DFT results

Task: estimate the r²SCAN result for VWCo₆ [No. 187].
Answer: V 3d PDOS at EF (states/eV/V atom) 0.14, W 5d PDOS at EF (states/eV/W atom) 0.10 and Co 3d PDOS at EF (states/eV/Co atom) 0.27